| formula | space group | method | Δω = ω(compressed) − ω_0 of the highest Raman-active mode at 1% linear compression [1/cm] |
|---|---|---|---|
| AlGeTe | R-3m, rhombohedral | r²SCAN+rVV10 | 6.04 |